{"formula": "yttrium ruthenate (Y2Ru2O7)", "sg": "No. 227", "case": "u: 5.1, double counting: following, bands: r2scan, kelvin: 600", "xc": "r2SCAN+DMFT at 600 K with U = 5.1 eV, paramagnetic", "paramagnetic DMFT band gap [eV]": 0.0, "maximum persistent local magnetic moment along one axis in the paramagnetic state (DMFT) [Bohr magnetons]": 1.65, "maximum instantaneous local moment along a single axis (DMFT) [Bohr magnetons]": 2.05}